r2SCAN run on tetragonal N (P4₂/mnm) finished: principal EFG component Vzz at N = -11.27 10²¹ V/m², field-gradient asymmetry (Vxx − Vyy)/Vzz at the N nucleus = 0.00, ¹⁴N quadrupolar coupling constant CQ = 5.569 MHz